Calculated properties

PET-OMAD-S (machine-learned potential) run on PdTe2 (P-3m1), P = 2 GPa (remark: without LO-TO splitting) finished: highest Γ-point phonon frequency = 186 cm-1
r²SCAN+U run on Mn3VF8 (P-31m) finished: cell volume per atom = 12.7 A^3/atom
SevenNet-0 (machine-learned potential) run on TiNb2CN2 (P-6m2) finished: cell volume per atom = 11.0 A^3/atom
r2SCAN meta-GGA run on Nb12AlSiSb2 (Fm-3) finished: crystal density = 8.26 g/cc, cohesion energy = 5.98 eV atom⁻¹, DOS at the Fermi level = 1.201 per eV per atom
GW (G0W0@PBE) run on hexagonal La2O3 (P-3m1), +1.2% (0001) biaxial strain finished: calculated lowest direct bandgap = 5.471 eV; vs experiment: La2O3 (C-form, Ia-3): optical gap 5.6 eV (film, onset of strong absorption, UV absorption edge)
r2SCAN meta-GGA run on hcp Zn (P6_3/mmc), P = 12 GPa finished: wavenumber of the lowest-lying optical phonon at the Brillouin zone centre (negative if imaginary) = 93.12 cm-1
r²SCAN+rVV10 run on CaLa4Te7 (P-3m1) finished: crystal density = 5.36 g/cc, E_hull (compound itself excluded from the hull) = 135 meV atom⁻¹, cohesion energy = 4.81 eV atom⁻¹
r2SCAN meta-GGA run on Mg2CdAsN (P4/mmm) finished: crystal density = 5.12 g/cc, E_hull (compound itself excluded from the hull) = 183 meV atom⁻¹, cohesion energy = 2.91 eV atom⁻¹, DOS at the Fermi level = 0.03 per eV per atom
HSE06 hybrid DFT run on HfSn2S6 (P-31m) finished: calculated electronic band gap = 1.54 eV
r2SCAN meta-GGA run on TiTaAg2 (P-6m2) finished: enthalpy of formation = 0.28 eV atom⁻¹
DFT (PBEsol) run on LaSi2 (I4/mmm) finished: wavenumber of the lowest-lying optical phonon at the Brillouin zone centre (negative if imaginary) = 184.0 cm-1
r²SCAN+U run on Sr6Ni2ReO12 (P1) finished: crystal density = 5.62 g/cc
r²SCAN+rVV10 run on Re3Te2S2Cl (P-1) finished: crystal density = 7.86 g/cc, E_hull (compound itself excluded from the hull) = 24 meV atom⁻¹, cohesion energy = 5.05 eV atom⁻¹
r2SCAN meta-GGA run on kotulskite (PdTe) (P6_3/mmc) finished: crystal density = 8.94 g/cc, cohesion energy = 3.54 eV atom⁻¹, DOS at the Fermi level = 0.53 per eV per atom; vs experiment: density 9.18 g/cm³ (kotulskite, nickeline type), cohesive energy 626 kJ/mol, or 3.24 eV per atom (heats of formation)
HSE06 hybrid DFT run on TlWF6 (R-3m) finished: cell volume per atom = 18.4 A^3/atom
r2SCAN meta-GGA run on Sc2CuSi2 (C2/m) finished: crystal density = 4.21 g/cc, E_hull (compound itself excluded from the hull) = 21 meV atom⁻¹, cohesion energy = 5.00 eV atom⁻¹, DOS at the Fermi level = 0.55 per eV per atom